Computed values

formula, symmetry, theory, formation energy from the elements [eV per atom]
Th(NH2)N, P2_1/c, r²SCAN+rVV10, -1.12
lithium nickel iron oxide LiNi3Fe2O8, R-3m, r²SCAN+U, -1.37
lithium copper zinc oxide Li4CuZnO4, Pmm2, r²SCAN, -1.61
yttrium cobalt silicide Y2Co3Si5, C2/c, r²SCAN, -0.71